Calculations on Fe5Co6Al (space group Immm) with PET-OMat-S (machine-learned potential) yield a volume of the unit cell of 277.5 Å³ and a number of atoms in the cell of 24.
Calculations on orthorhombic Sc2ZrNiCu2Al2Ga (space group Amm2) with r2SCAN yield a unit-cell volume (18 atoms) of 290.2 Å³.
With r2SCAN+rVV10, we obtain for MgHfN2 (space group R-3m) a volume of the conventional unit cell (hexagonal axes, 12 atoms) of 133.7 Å³.
Calculations on monoclinic Co3Bi2Te2 (space group C2/m) with PBE yield a volume of the conventional unit cell (28 atoms) of 644.1 Å³.
Calculations on trigonal Li2CeBr6 (space group P-31c) with r2SCAN+rVV10 yield a unit cell volume of 508.5 Å³ and a number of atoms in the cell of 18.
With r2SCAN, we obtain for hexagonal LaLuO3 (space group P-6m2) a cell volume of 99.91 Å³ and a number of formula units Z of 1.
With r2SCAN, we obtain for Ca5LaS6 (space group C2/m) a volume of the conventional unit cell (24 atoms) of 563.8 Å³.
With LDA, we obtain for ReSi (space group P213) a conventional cell volume of 107.3 Å³, a number of formula units Z of 4 and a volume per atom of 13.41 Å³.
Calculations on cubic Mg4Ir7As6 (space group Im-3m) with r2SCAN yield a unit cell volume of 533.8 Å³ and a number of formula units Z of 2.
Calculations on tetragonal Ga4N2PAs (space group I-42m) with r2SCAN yield a cell volume V (Z = 2) of 255.7 Å³ and a volume per atom of 15.98 Å³.
With BEEF-vdW, we obtain for tetragonal FeIr2Al4 (space group P4/mmm) a unit cell volume (Z = 2) of 204.5 Å³.
With PBE, we obtain for tetragonal Nb2WMo2 (space group I4/mmm) a volume of the unit cell (Z = 2) of 166.7 Å³ and a volume per atom of 16.67 Å³.